- MgS(100) on InSe(0001) [P-6m2]: r²SCAN+rVV10 work of separation per unit area 0.30 J m-2, shortest film–substrate distance 3.26 Å, dipole-induced potential shift at the interface 0.01 eV